Ga3Fe5O12 (P1) | DFT-PBE | unit cell volume: 204.6 Å³ | number of atoms in the cell: 20
Zr2AlO (P63/mmc) | GAM | unit cell volume (8 atoms): 128.5 Å³
beta-TeO3 | DFT-PBEsol | volume of the conventional unit cell (hexagonal axes): 280.5 Å³ | number of atoms in the cell: 24 | volume per atom: 11.69 Å³
Cd2Sn2SbAs3 (C2) | r2SCAN+rVV10 | cell volume V (16 atoms): 471.8 Å³
Co3RhN (Pm-3m) | SCAN+rVV10 | unit cell volume: 52.51 Å³ | number of formula units Z: 1
RuFeRa2O6 (P-6m2) | r2SCAN+U | unit cell volume (20 atoms): 289.4 Å³ | volume per atom: 14.47 Å³
Y4SiPTe2 (Imma) | DFT (LDA) | conventional cell volume (32 atoms): 799.2 Å³ | volume per atom: 24.98 Å³
CrLa15Ba8O32 (R-3m) | hybrid DFT (HSE06) | unit cell volume (hexagonal axes): 3342 Å³ | number of atoms in the cell: 168
SnIn3Sc4 (Pmma) | DFT (r2SCAN) | unit cell volume (16 atoms): 357.8 Å³
Er2AsBr2 (P-3m1) | r2SCAN+D4 | unit-cell volume: 136.9 Å³ | number of atoms in the cell: 5
La3YSi4 (Amm2) | MACE-MPA-0 (machine-learned potential) | unit-cell volume (16 atoms): 395.8 Å³
Ga3InN2Sb2 (R3m) | DFT-PBE | unit-cell volume (hexagonal axes, 24 atoms): 512.5 Å³
MnFe2PdCo2 (P2/m) | DFT (r2SCAN) | cell volume (Z = 1): 75.96 Å³
SnI3 (C2/m) | HSE06+D3 | unit cell volume (Z = 4): 848.8 Å³ | volume per atom: 53.05 Å³
WCuPb2S6 (I4/m) | DFT-PBEsol | unit-cell volume: 401.3 Å³ | number of formula units Z: 2 | volume per atom: 20.06 Å³
IrLaCa2Sr (P4/mmm) | r2SCAN+rVV10 | unit cell volume: 182.5 Å³ | number of formula units Z: 1
CdNaKO2 (C2/m) | DFT (r2SCAN) | volume of the conventional unit cell (20 atoms): 340.0 Å³ | volume per atom: 17.00 Å³
PdYbH3 (Pm-3m) | DFT (r2SCAN) | unit cell volume: 50.35 Å³ | number of formula units Z: 1 | volume per atom: 10.07 Å³
PdAuSn2 (P-3m1) | DFT (r2SCAN) | volume of the conventional unit cell (Z = 1): 85.36 Å³ | volume per atom: 21.34 Å³
HfO2 (Pmn21) | DFT (r2SCAN) | volume of the unit cell: 66.87 Å³ | number of atoms in the cell: 6
cubic antiperovskite Sr3GeO (Pm-3m) | MS-PBEl | unit cell volume (Z = 1): 132.7 Å³
Cd2MgSe3 (Imm2) | r2SCAN+rVV10 | unit cell volume: 330.5 Å³ | number of atoms in the cell: 12
ZnCa2BaO4 (Cmmm) | DFT (r2SCAN) | cell volume V: 229.6 Å³ | number of atoms in the cell: 16
SnCd2La5 (I4/mcm) | PET-OMat-S (machine-learned potential) | conventional cell volume (Z = 4): 1037 Å³